Calculated properties

We ran r2SCAN+rVV10 on triclinic Ag4ZnS3 (P-1, No. 2) and found that its density is 6.26 g/cm³, its energy above competing phases is 47 meV/atom and its cohesive energy is 3.23 eV/atom. In experiments on CdCr2O4 (Fd-3m), the density is 5790 kg/m³, or 5.79 g/cm³. When spinel cadmium chromite (Fd-3m, No. 227) is calculated with r²SCAN, the density is 5.84 g/cm³, the energy above competing phases is -32 meV/atom and the cohesive energy is 4.90 eV/atom. When orthorhombic Mg2ZnSeS2 (Cmc21, No. 36) is calculated with r²SCAN, the density is 3.13 g/cm³, the energy above competing phases is 36 meV/atom and the cohesive energy is 3.59 eV/atom. When monoclinic PtHf2S5 (C2/m, No. 12) is calculated with r2SCAN+rVV10, the density is 6.93 g/cm³ and the cohesive energy is 5.81 eV/atom. We ran r²SCAN on trigonal MgHgCdTe3 (P3m1, No. 156) and found that its density is 5.719 g/cm³, its mean distance to the nearest neighbour is 2.821 Å, its lattice constant a is 4.624 Å, its lattice constant c is 22.58 Å and its mean distance from the Te site to its 4 nearest neighbours is 2.829 Å. When tetragonal Ba2YPd4Sn3 (P-4m2, No. 115) is calculated with r²SCAN, the density is 7.56 g/cm³. We ran r²SCAN on Al3Ni4 (I4/mmm) and found that its density is 6.315 g/cm³, its mean distance to the nearest neighbour is 2.410 Å, its lattice constant a is 2.957 Å, its lattice constant c is 18.99 Å and its mean distance from the Al site to its first shell of neighbours is 2.648 Å. When monoclinic HgAlGaSe2 (C2/m, No. 12) is calculated with GGA-PBEsol, the density is 5.703 g/cm³, the mean distance to the nearest neighbour is 2.693 Å, the lattice constant a is 22.15 Å, the lattice constant b is 3.726 Å, the lattice constant c is 6.455 Å and the β of the conventional cell is 95.55 °. When monoclinic Pd6Ag2Sn (C2/m, No. 12) is calculated with r²SCAN (remark: elastically unstable), the density is 11.2 g/cm³. When BaZnOTe (P63mc) is calculated with r²SCAN, the density is 5.55 g/cm³, the energy above competing phases is 36 meV/atom and the cohesive energy is 4.00 eV/atom. When monoclinic V6Ni20ZnGa (P21/m, No. 11) is calculated with r²SCAN, the density is 8.70 g/cm³, the energy above competing phases is 29 meV/atom, the cohesive energy is 4.69 eV/atom and the states at Fermi level is 0.57 per eV per atom. When monoclinic In2GaAl14Sb17 (Cm, No. 8) is calculated with r2SCAN+rVV10, the density is 4.51 g/cm³, the energy above competing phases is 4 meV/atom and the cohesive energy is 3.41 eV/atom. We ran r²SCAN on Ta7Nb5 (Cmmm) and found that its density is 13.30 g/cm³, its energy above competing phases is 5 meV/atom, its cohesive energy is 7.28 eV/atom and its states at Fermi level is 1.33 per eV per atom. When tetragonal La6FeCoIn2 (I4mm, No. 107) is calculated with r²SCAN, the density is 6.63 g/cm³. We ran r²SCAN on monoclinic Li2ThBr2I4 (C2/m, No. 12) and found that its density is 4.006 g/cm³, its mean distance to the nearest neighbour is 2.736 Å, its lattice constant a is 13.54 Å, its lattice constant b is 8.331 Å, its lattice constant c is 7.197 Å and its β of the conventional cell is 111.2 °. When amorphous Zn79In11Si10 oxide is calculated with r2SCAN+rVV10 (remark: a learned potential made the glass), the density is 5.330 g/cm³, the Young's modulus is 84.9 GPa, the mean coordination of the cations is 4.23, the mean bond length is 1.970 Å and the formation energy is -1.77 eV/atom. We ran r²SCAN on cubic Fe2AlGe (Pm-3m, No. 221) and found that its density is 7.31 g/cm³. We ran r²SCAN on tetragonal CuBe2GaTe4 (I-4, No. 82) and found that its density is 5.53 g/cm³, its energy above competing phases is 14 meV/atom and its cohesive energy is 3.32 eV/atom. Experimentally, InVO4 (phase not stated) has a density of 4.61 g/cm³ (crystalline phase). We ran r²SCAN on monoclinic indium vanadate (C2/m, No. 12) and found that its density is 5.10 g/cm³, its energy above competing phases is 135 meV/atom and its cohesive energy is 5.20 eV/atom. We ran r2SCAN+rVV10 on non-crystalline (ZnO)0.773(In2O3)0.147(Ga2O3)0.08 (remark: a learned potential made the glass) and found that its density is 5.87 g/cm³. We ran r2SCAN+rVV10 on non-crystalline (HfO2)0.525(SiO2)0.383(Al2O3)0.093 (remark: a learned potential made the glass) and found that its density is 5.94 g/cm³. We ran r2SCAN+U on tetragonal NiPtNbO6 (P42nm, No. 102) and found that its density is 7.40 g/cm³. When non-crystalline Si0.91Ca0.09O1.184N0.484 is calculated with r2SCAN+rVV10 (remark: a learned potential made the glass), the density is 2.58 g/cm³. We ran r2SCAN+rVV10 on non-crystalline (In2O3)0.338(MgO)0.386(SnO2)0.234(Al2O3)0.041 (remark: a learned potential made the glass) and found that its density is 5.811 g/cm³, its Young's modulus is 120.133 GPa, its mean coordination of the cations is 5.384, its mean bond length is 2.099 Å and its formation energy is -2.120 eV/atom. When orthorhombic YCoHfN3 (Pmmn, No. 59) is calculated with r²SCAN, the density is 8.93 g/cm³, the energy above competing phases is 38 meV/atom, the cohesive energy is 6.29 eV/atom and the states at Fermi level is 0.19 per eV per atom. When tetragonal La2Rh4Si4ON (P4/mmm, No. 123) (superlattice with 1/1 periodicity) is calculated with r²SCAN, the density is 7.221 g/cm³, the mean distance to the nearest neighbour is 2.120 Å, the lattice constant a is 4.049 Å, the lattice constant c is 11.67 Å and the mean distance from N to its 2 nearest neighbours is 1.725 Å. When hexagonal tin ditelluride (P-6m2, No. 187) is calculated with rev-vdW-DF2, the density is 6.586 g/cm³, the mean distance to the nearest neighbour is 3.098 Å, the lattice constant a is 4.217 Å, the lattice constant c is 24.49 Å and the mean distance from the Sn site to its 6 nearest neighbours is 3.102 Å. When Hf2CdBi2 (I4/mmm) is calculated with r²SCAN, the density is 11.27 g/cm³, the cohesive energy is 3.73 eV/atom and the states at Fermi level is 0.621 per eV per atom. We ran r²SCAN on Ta3AlC (Cmcm) and found that its density is 13.09 g/cm³, its energy above competing phases is 35 meV/atom, its cohesive energy is 7.49 eV/atom and its states at Fermi level is 0.34 per eV per atom. When amorphous Co62B33Fe5 is calculated with r²SCAN (remark: a learned potential made the glass), the density is 7.920 g/cm³, the mean coordination is 11.845, the mean bond length is 2.335 Å and the formation energy is -0.031 eV/atom. We ran r²SCAN on Pt5ZnP (P4/mmm) and found that its density is 16.96 g/cm³, its energy above competing phases is -44 meV/atom, its cohesive energy is 5.20 eV/atom and its states at Fermi level is 0.40 per eV per atom. We ran r2SCAN+rVV10 on triclinic Mg2SnMoSe6 (P-1, No. 2) and found that its density is 5.23 g/cm³, its energy above competing phases is 67 meV/atom, its cohesive energy is 3.81 eV/atom and its states at Fermi level is 0.02 per eV per atom.